Computed values

Within r²SCAN+rVV10, CsCaP3O9 (#62) is found to have a magnetic moment per formula unit of 0.00 μB.

Ra3In4O9 (R-3m) was studied in r2SCAN, where its net moment equals 0.00 μB per formula unit.